First-principles data

compound; space group; theory; result
ordered Cd0.25Zn0.75Se0.5Te0.5; Pm; PET-OMAD-S (machine-learned potential); "unit-cell volume 212.6 Å³; number of atoms in the cell 8"
calcium rhodium antimonide CaRhSb2; R3m; r2SCAN+rVV10; "unit cell volume (hexagonal axes) 292.1 Å³; number of formula units Z 3; volume per atom 24.34 Å³"